[r2SCAN+rVV10] orthorhombic Pd3B(110) on a cubic sodium bromide (100) substrate: closest atomic contact across the interface = 2.59 Å, dipole-induced potential shift at the interface = 1.36 eV
[r2SCAN+rVV10] Cd2Ge2As3P(11-1) surface (C2): surface formation energy = 0.7 J m-2
[the free ion's multiplets] KPrS2 (R-3m): theoretical free-ion effective moment per f ion at 300 K = 3.6 μ_B
[GLLB-SC] Zr2Pt2GaSb (I-42d): directional harmonic mean hole mass ⟨1/mh*⟩⁻¹ = 0.491 m₀
[r2SCAN with HSE06 band edges] minrecordite (CaZn(CO3)2), point defect Zn_i (remark: further charges may be stable): (+2/+1) double donor level above the valence band = 3.21 eV, (+2/+1) double donor level below the conduction band = 2.97 eV, (+1/0) donor level above the valence band = 4.11 eV, (+1/0) donor level below the conduction band = 2.07 eV
[r2SCAN + spin-orbit coupling] ilmenite-type LiAsO3 (R-3), holes: S at carrier concentration 1e+18 cm⁻³ and T = 300 K = 808 μV K⁻¹, S at carrier concentration 1e+19 cm⁻³ and T = 300 K = 610 μV K⁻¹, S at carrier concentration 1e+20 cm⁻³ and T = 300 K = 412 μV K⁻¹, S at carrier concentration 1e+21 cm⁻³ and T = 300 K = 217 μV K⁻¹
[r²SCAN] MnAg2Au6 (C2/m): absolute local spin moment on Mn including SOC = 4.31 μ_B, net spin moment μS from a spin-orbit calculation = 4.41 μB per formula unit
[DD-RSH-CAM] AlTaO4 (aluminum tantalate) (Pbcn), point defect v_O, 8d site (0.23, 0.19, 0.08) (remark: further charges may be stable): (+2/+1) double donor level above the valence band = 4.67 eV, (+2/+1) double donor level below the conduction band = 1.50 eV, (+1/0) donor level above the valence band = 5.01 eV, (+1/0) donor level below the conduction band = 1.16 eV